Calculated properties

compound	symmetry	theory	compression modulus [GPa]
AgAl3Ge2La3	P-62m, no. 189	r2SCAN	71
CaS3Sn2	I4/mmm, no. 139	optB88-vdW	57
MnAuSn2	P-3m1	r2SCAN	71
inverse perovskite CInTi3	-	PBEsol	159